DFT results

CeAc2PaN4 in P2/m | HSE | largest absolute integrated magnetization in any Ce atomic sphere 0.86 μ_B
InVBr2F in P4/mmm | r2SCAN+U | valence-band separation E_v1 − E_v2 within the VBM spin channel 0.00 eV
Pu2(CN2)3 in C2/m | r²SCAN | effective mass of electrons along the crystallographic c axis 1.5 mₑ | electron effective mass along b 15 mₑ
Y3Fe4Ge4 in C2/m | r²SCAN | unscreened plasma frequency 1.46 eV | Fermi-surface rms average of v_F 1.77 ×10⁵ m/s | product of electrical resistivity ρ and carrier mean free path λ 46.1 ×10⁻¹⁶ Ω m² | lowest free-carrier plasma energy 1.15 eV | ω_p,max 1.70 eV | resistivity × MFP along the best axis 38.8 ×10⁻¹⁶ Ω m²
ScZr5Al3 in P63/mcm | r²SCAN | stiffness matrix element C11 181 GPa | stiffness matrix element C12 85.3 GPa | stiffness matrix element C13 44.8 GPa | stiffness matrix element C33 200 GPa | stiffness matrix element C44 60.1 GPa
AlB2-type chromium diboride, strained +2.25% in shear between [1-100] and [11-20] | LAK | net spin moment 0.7 Bohr magnetons per atom
LaSb (100) on a BaS (100) substrate | r2SCAN+rVV10 (remark: this method failed a lab check: work of separation) | interface separation energy 1.03 J m⁻²
Zr2TiC3 in P-3m1 | r²SCAN | stiffness matrix element C11 464 GPa | stiffness matrix element C12 121 GPa | stiffness matrix element C13 126 GPa | stiffness matrix element C33 460 GPa | stiffness matrix element C44 176 GPa | stiffness matrix element C14 3.8 GPa
praseodymium arsenide in Fm-3m | r2SCAN+rVV10 | shear modulus 50 GPa | modulus of elasticity 123 GPa
Ca2Ir4GaSi3 in P-4m2 | r²SCAN | average Bader volume per Ca atom 12.5 Å3 | average Bader volume per Ir atom 24.4 Å3 | average Bader volume per Ga atom 12.8 Å3 | average Bader volume per Si atom 11.4 Å3
La2Co3IrP4 in P-4m2, iridium-193 Mössbauer spectra | r²SCAN | iridium isomer shift referenced to metallic iridium -0.33 mm/s
CuInNpSe3 in Cmcm | HSE | calculated direct band gap 1.07 eV
AuBGeS4 in I-4 | r²SCAN | formation enthalpy -0.3 eV per atom
HfMo2NbN4 in Pmm2 | GGA-PBEsol (remark: doubtful: the average over energy may be far from the value at the Fermi level itself, and can even change the other way) | near-Fermi-level density of states (DOS, window half-width ≈ 0.2 eV) 0.310 states/eV per atom
YMg2Pd in Cmcm | r²SCAN | zz component of the Y electric-field-gradient tensor in its principal axis system 5.69 ×10²¹ V/m² | asymmetry parameter η of the Y EFG tensor 0.18 | zz component of the Mg electric-field-gradient tensor in its principal axis system -0.86 ×10²¹ V/m² | asymmetry parameter η of the Mg EFG tensor 0.46 | abs(C_Q) for Mg 4.16 MHz | position of the highest-frequency peak in the magnesium NQR spectrum 1.20 MHz
Cd4SnTe5 in I4/mmm | GGA-PBEsol (remark: without LO-TO splitting) | top zone-centre optical mode 127 cm⁻¹
CoPd3 in I4/mmm | r²SCAN | μ_0M 0.65 T | degree of spin polarisation at the Fermi energy -62 %; vs experimental value: CoPd3 (phase not stated): saturation moment per atom = 0.84 μB
Pnna BiTaO4(010) on R-3m Ba3V2O8(0001) | r2SCAN+rVV10 with HSE06 band edges | valence-band edge of the film above that of the substrate 0.202 eV | conduction-band edge of the film above that of the substrate -0.926 eV
Sr9Pb3N2 in P-3m1 | r²SCAN | net spin moment μ_S from a spin-orbit calculation 0.93 μB per formula unit
Cr4SnSe8 in F-43m, neutral Cr vacancy, 26-atom cell | GGA-PBEsol | average outward movement of the atoms coordinating the defect site 0.101 Å | maximum host-atom displacement 0.286 Å
C4H5GdN2O7S in P21/c | r2SCAN+rVV10 | asymptotic Curie temperature 0.49 K
UPtIn in P-62m | HSE | net spin moment 0.7 Bohr magnetons per atom; vs experimental value: saturation moment per atom = 0.0833 μB (Fe2P type, polycrystal, 4.2 K, spontaneous moment)
Ag3Ni2F7 in I4/mmm | r2SCAN+U | m_h* (ab plane) 9.8 mₑ
cesium trichlorocuprate(II) in C2/m | r2SCAN+rVV10 | ΔE_hull 6 meV per atom | cohesive energy (E_coh) 3.24 eV per atom | ρ 3.85 g/cm3
SrTa4O11(11-20) in P6322, top layer 2 O, then half a plane of O, 2 Ta, TaO2 and 2 O | r²SCAN | surface energy γ 1.1 J m⁻²
Mg4Pt3Au(001) in P4/mmm, top layer Mg, then Pt, Mg, Pt, Mg and Pt | r²SCAN | E_vac − E_F 3.5 eV
LaRuZn11 in C2/m | r²SCAN | shear modulus 46.6 GPa | modulus of elasticity 120 GPa | Poisson's ratio 0.29 | ρ 7.76 g/cm3 | modulus of hydrostatic compression 96.0 GPa | universal anisotropic index 0.50
RbAuBr2Cl in C2/m | r2SCAN+rVV10 | ΔE_hull 0.0 meV per atom | cohesive energy (E_coh) 2.85 eV per atom | ρ 5.15 g/cm3 | formation energy with SOC -1.060 eV per atom
CdSe/In0.0625Al0.9375As0.125Sb0.875, strained to Zn0.75Mg0.25Te (110) | HSE06+SOC | valence-band edge of the first layer above that of the second layer -1.150 eV | calculated bandgap of the first layer 1.323 eV | calculated bandgap of the second layer 1.473 eV
Au4MoTe4 in P1 | r2SCAN+rVV10 | volume 24 A^3/atom
strontium gallium tantalate in I4/m, strontium monovacancy (V_Sr) | r2SCAN with HSE06 band edges (remark: further charges may be stable) | (2+/-) thermodynamic transition level above the valence band edge 0.45 eV | (2+/-) thermodynamic transition level below the conduction band edge 5.21 eV | (-/2-) thermodynamic transition level above the valence band edge 0.80 eV | (-/2-) thermodynamic transition level below the conduction band edge 4.86 eV
Ba4Ga(CN2)N3 in P21/c | r²SCAN | minimum carbon–nitrogen bond distance d_min 1.23 Å | minimum gallium–nitrogen bond distance d_min 1.88 Å | minimum barium–nitrogen bond distance d_min 2.65 Å